Ti₂AuAl₃ (space group P6₃/mmc, no. 194) | DFT (r2SCAN) | Ti spin moment magnitude (with SOC) 0.65 Bohr magnetons | total spin magnetization with SOC 1.63 μB per formula unit
Na₃AuO₂ (100) (space group P4₂/mnm, no. 136), 4.8 Å film | hybrid DFT (HSE06) | calculated smallest valence-to-conduction band gap at the same k-point 2.581 eV
Mg₄NiPt₅ (space group P4/mmm, no. 123) | DFT (r2SCAN) | cell volume per atom 15.0 A^3/atom
Mg₅CdO₆ (space group C2/m, no. 12), Cd monovacancy (V_Cd), in the growth that favours it most | r2SCAN with HSE06 band edges (remark: further charges may be stable) | defect formation energy ΔH_D,q (q = +2, E_F = E_V) 4.06 eV | defect formation energy ΔH_D,q (q = -1, E_F = E_V) 3.76 eV | defect formation energy ΔH_D,q (q = -2, E_F = E_V) 5.07 eV
BiMnIn₂S₆ (space group P-1, no. 2) | hybrid DFT (HSE06) | calculated E_g 0.74 eV
La₃YIn₄ (space group P4/mmm, no. 123), +1.5% uniaxial strain along [100] | DFT (r2SCAN) | electronic DOS in a window of about ±0.2 eV centered on the Fermi energy 0.479 states/eV per atom | strain-induced change in total energy 0.655 meV per atom | σ_uniaxial (tensile > 0) 0.377 GPa
C₁₀H₁₆O₅ (space group P1, no. 1) | r2SCAN+rVV10 shifted to the HSE06 gap | refractive index for 589 nm light polarised at an angle of 33° to the a-axis 1.56 | refractive index (589 nm, 42° from c) 1.58 | refractive index (589 nm, 49° from c) 1.60
PtNi6Ge (space group P-6m2), no spin | rMS-RPBEl | calculated E_g 0.00 eV
Nb₆C₅ (110) on top of TmOI (001) | r2SCAN+rVV10 | minimum atom–atom distance between film and substrate 2.94 Å | interfacial dipole energy 0.38 eV
HfZrFeSi₂ (space group C2/m, no. 12) | DFT (r2SCAN) | shear elastic modulus 101 GPa | Young's modulus E 248 GPa | lateral contraction ratio ν 0.22 | ρ 7.94 g/cc | incompressibility K 148 GPa | universal anisotropic index 0.33
K₂ZnSn₂Se₆ (space group P4/ncc, no. 130) | r2SCAN+rVV10 | energy above the ground-state hull 0.0 meV per atom | cohesive energy (E_coh) 3.28 eV/atom | ρ 4.37 g/cc | E_form (SOC) -0.856 eV/atom [lab value: K2ZnSn2Se6 (tetragonal): density = 4.366 g/cm³ (X-ray density)]
hexagonal KLiSO₄ | DFT (r2SCAN) (remark: signs depend on the cell's orientation) | electrooptic constant r33 -1.36 pm/V | electrooptic constant r51 0.60 pm/V | electrooptic constant r13 0.53 pm/V | electrooptic constant r41 -0.12 pm/V
Ba₄Mn₃ScO₁₂ (space group R-3m, no. 166), at 300 K | r2SCAN+U | lattice thermal conductivity 4.1 W m⁻¹ K⁻¹ | lattice thermal conductivity κ_l in the absence of isotopic disorder 4.1 W m⁻¹ K⁻¹ | lattice thermal conductivity including grain-boundary scattering (100 nm grains) 2.9 W m⁻¹ K⁻¹ | phononic thermal diffusivity 1.6 mm²/s | C_V per unit volume 2.51 MJ/(m³ K) | heat-capacity-weighted phonon–phonon linewidth in per cent of frequency 1.7
PbTc(PO4)2 (space group C2/m) | hybrid DFT (HSE06) | calculated E_g 3.29 eV
AlSb (space group F-43m), Sb 3d5/2 core level | hybrid DFT (HSE06) | binding energy with respect to the top of the valence band 524.57 eV
Mg₃In₂S₆ (space group R3, no. 146) | DFT (r2SCAN) | refractive index for light polarized perpendicular to the c axis 2.122 | index of refraction for c-polarized light 2.119